Task: estimate the r²SCAN result for BaMg2GeSi (I4mm).
Answer: absorption of a small sphere in water (400 to 700 nm) 11 μm²/μm³ and absorption of a small sphere in water (700 to 1350 nm) 3.0 μm²/μm³

Task: estimate the r2SCAN+rVV10 shifted to the HSE06 gap result for C30H32N2O2S2Si2 (P-1).
Answer: refractive index at long wavelengths 1.90, electronic permittivity 3.62, refractive index at 589 nm 2.15, birefringence at long wavelengths 0.610, birefringence at 589 nm 1.085 and onset of direct absorption at 1 per μm 2.44 eV